Simulation summary

[r2SCAN+rVV10] GeHfSe3 (100) (Pnma, No. 62): surface energy = 0.25 J/m²
[r2SCAN meta-GGA] BaSi4O9 (P-6c2), at 300 K: cubic forces at classical thermal displacements percent of harmonic = 12, four phonon percent of heat carrying phonons scattering = 10, tunnelling percent of conductivity = 11
[r2SCAN meta-GGA] Pd2Sr3 (R-3, No. 148): theoretical band gap = 0.00 eV
[r2SCAN meta-GGA] Hf2MgN5Ta (P1, No. 1), no spin: volume = 12.3 Å³ per atom
[HSE06 + SOC] tricalcium uranate (R-3, No. 148), p-type conduction: Seebeck coefficient at 900 K (doping 1e+18 per cm³) = 776 μV/K, Seebeck coefficient at 900 K (doping 1e+19 per cm³) = 577 μV/K, Seebeck coefficient at 900 K (doping 1e+20 per cm³) = 379 μV/K, Seebeck coefficient at 900 K (doping 1e+21 per cm³) = 185 μV/K
[r2SCAN+rVV10 with HSE06 band edges] tin telluride (Pnma, No. 62), antisite tellurium on the tin sublattice (remark: further charges may be stable): transition level above valence band (0/-2) = 0.41 eV, transition level below conduction band (0/-2) = 0.06 eV
[HSE06 hybrid DFT] C14H14O2S2 (P-1, No. 2): theoretical least direct gap = 3.79 eV, theoretical band gap with spin-orbit coupling = 3.74 eV
[r2SCAN + SOC] HgSnYb (P6_3mc, No. 186) (remark: The undoped crystal's own electrons and holes change the coefficient by 10 μV/K or more up to 10²¹ per cm³ at 300 K, up to 10²¹ at 600 K and up to 10²¹ at 900 K, and the second set's often at heavier doping and lower temperature too. Those values, of which some even have their sign reversed, hang on the overlap, and on giving electrons and holes the same relaxation time. r2SCAN can close a real gap): undoped carriers of each sign (300 K) = 8.7e+20 per cm³, undoped carriers of each sign (600 K) = 1.4e+21 per cm³, undoped carriers of each sign (900 K) = 2.1e+21 per cm³
[r2SCAN+U] Ba2Mn2TiSi2O9(PO4) (P-1): bulk over shear modulus = 2.07, longitudinal sound speed = 5.60 km/s, transverse sound speed = 3.04 km/s, mean sound speed = 3.39 km/s, Debye temperature = 426 K, minimum lattice thermal conductivity = 1.2 W/(m K)
[r2SCAN meta-GGA] CoPd (Pmma): mean interband ε2 from 800 to 2500 nm = 38
[HSE06 + SOC] Ca3PbH2 (Cmcm): undoped Seebeck coefficient (300 K) = -75 μV/K, undoped Seebeck coefficient (600 K) = -89 μV/K, undoped Seebeck coefficient (900 K) = -117 μV/K
[r2SCAN meta-GGA] CuKNa2O2 (I4mm, No. 107): strongest infrared line = 627 cm-1, strongest infrared line's intensity = 610 km/mol, total infrared intensity = 1429 km/mol, highest polar longitudinal frequency = 712 cm-1
[r2SCAN meta-GGA] alpha-AsRh2: plasma frequency = 6.34 eV, rms Fermi velocity = 8.32 ×10⁵ m/s, resistivity times mean free path = 10.3 ×10⁻¹⁶ Ω m²
[r2SCAN+rVV10] CuSbTe2 (Pnma): quadrupole coupling size (Sb) = 212 MHz, highest NQR line (Sb) = 63.4 MHz
[r2SCAN meta-GGA] UIr2Ge2 (P4/nmm): magnetic moment = 0.00 μB per atom
[r2SCAN meta-GGA] Rh3W (P6_3/mmc, No. 194): plasma energy = 4.5 eV, root mean square Fermi speed = 0.38 ×10⁶ m/s, states of both spins at Fermi level = 0.78 per eV per atom, electron phonon coupling lambda = 0.41, transport electron phonon coupling = 0.40, phonon energy below which half of the transport coupling lies = 21 meV